Simulation summary

Task: estimate the r2SCAN result for Eu$_{2}$YTaO$_{6}$ (P2$_{1}$/c, monoclinic).
Answer: atomic volume 13.9 Å³ per atom

Task: estimate the HSE06 result for chromium(II) sulfide (P2$_{1}$/c, monoclinic).
Answer: theoretical smallest direct band-gap energy E$_{g}$,dir 2.09 eV

Q: What does r2SCAN give for L21 Fe$_{2}$ZrSi?
A: The density of states effective mass for electrons is 7.9 mₑ, the 300 K effective density of conduction-band states N$_{C}$ is 5.6e+20 cm^-3, the energy separation to the next conduction band is 0.00 eV, the valence-band hole effective mass is 0.70 mₑ, the hole density-of-states effective mass is 1.5 mₑ and the effective density of states in the valence band at room temperature is 4.5e+19 cm^-3.

Task: estimate the r2SCAN result for Zr$_{3}$Ag$_{4}$Zn$_{2}$ (Cccm, orthorhombic).
Answer: ρλ product along the least favorable axis 48.3 ×10⁻¹⁶ Ω m²